{"formula": "trigonal GaGeO3", "sg": "P-31m", "xc": "HSE06 hybrid DFT", "remark": "or more", "minimum vertical separation between the two lowest conduction bands near the CBM (HSE06) [eV]": 3}